PdPtCu2O4 (P2/m), -2% uniaxial strain along [001] by PBEsol+DMFT => electronic heat capacity coefficient 34.744 mJ/(mol K²)
MgLaPd4In2 (R-3m) by PBEsol+DMFT => electronic heat capacity coefficient 8.104 mJ/(mol K²)
MnAl6 (Cmcm) by PBEsol+DMFT => electronic heat capacity coefficient 5.460 mJ/(mol K²)
orthorhombic VIr by PBEsol+DMFT => electronic heat capacity coefficient 4.780 mJ/(mol K²)
MgLa2CoCd (P4/mmm) by PBEsol+DMFT => electronic heat capacity coefficient 9.215 mJ/(mol K²)
Ti2Rh4Ni2B (I4/mmm) by PBEsol+DMFT => electronic heat capacity coefficient 22.590 mJ/(mol K²)
CuHgCo2S4 (P2/m) by PBEsol+DMFT => electronic heat capacity coefficient 12.024 mJ/(mol K²)
Fe6GaGe (P-6m2), (0001) in-plane biaxial strain of -2% by PBEsol+DMFT => electronic heat capacity coefficient 197.44 mJ/(mol K²)